Computed values

With r2SCAN, we obtain for orthorhombic AlY3 (Immm) a reflectance (λ = 450 nm) of 55 %, a reflectance (λ = 550 nm) of 54 %, a reflectance (λ = 633 nm) of 52 % and a reflectance (λ = 650 nm) of 52 %. With r2SCAN, we obtain for rhombohedral Ir3MgB (R-3m) a reflectance (λ = 450 nm) of 52 %, a reflectance (λ = 550 nm) of 50 %, a reflectance (λ = 633 nm) of 59 % and a reflectance (λ = 650 nm) of 61 %. With r2SCAN, we obtain for trigonal TaHf3C2As2 (P3m1) a reflectance (λ = 450 nm) of 38 %, a reflectance (λ = 550 nm) of 45 %, a reflectance (λ = 633 nm) of 50 % and a reflectance (λ = 650 nm) of 51 %. Calculations on Ca2PtSn (P21/m) with r2SCAN yield a reflectance (λ = 450 nm) of 32 %, a reflectance (λ = 550 nm) of 44 %, a reflectance (λ = 633 nm) of 54 % and a reflectance (λ = 650 nm) of 56 %. Calculations on tetragonal TiScS (P4/nmm) with r2SCAN yield a reflectance (λ = 450 nm) of 40 %, a reflectance (λ = 550 nm) of 39 %, a reflectance (λ = 633 nm) of 39 % and a reflectance (λ = 650 nm) of 40 %. Calculations on orthorhombic ordered Zr0.5Ti0.5Nb7 (Cmmm) with r2SCAN yield a reflectance (λ = 450 nm) of 54 %, a reflectance (λ = 550 nm) of 53 %, a reflectance (λ = 633 nm) of 57 % and a reflectance (λ = 650 nm) of 58 %. With r2SCAN, we obtain for ZrCuAl2 (P4/mmm) a reflectance (λ = 450 nm) of 46 %, a reflectance (λ = 550 nm) of 44 %, a reflectance (λ = 633 nm) of 44 % and a reflectance (λ = 650 nm) of 45 %. Calculations on AgInGa6 (Pmm2) with r2SCAN yield a reflectance (λ = 450 nm) of 83 %, a reflectance (λ = 550 nm) of 83 %, a reflectance (λ = 633 nm) of 81 % and a reflectance (λ = 650 nm) of 80 %.